Compound & Symmetry & Theory & Calculated band gap [eV] \\
\hline
Al$_4$SnO$_8$ & C2/m & GGA-PBEsol & 3.52 \\